Calculated properties

* ScCo$_4$Ga$_3$ (P4/mmm): r2SCAN Θ$_{CW}$ -305 K
* Ba$_2$Pt$_4$Ga$_3$Sb (P$\bar{4}$m2): r2SCAN avg. Bader charge (Ba) 1.31 e, avg. Bader charge (Pt) -1.11 e, avg. Bader charge (Ga) 0.50 e, avg. Bader charge (Sb) 0.32 e